DFT results

DFT (r2SCAN) gives α-trisodium hexahydroaluminate (Na3AlH6) a lattice vibrational entropy at 50 K of 11 J/(mol K), a lattice vibrational entropy at 100 K of 43 J/(mol K), a lattice vibrational entropy at 200 K of 103 J/(mol K), a lattice vibrational entropy at 298 K of 151 J/(mol K), a lattice vibrational entropy at 600 K of 266 J/(mol K) and a lattice vibrational entropy at 1000 K of 374 J/(mol K).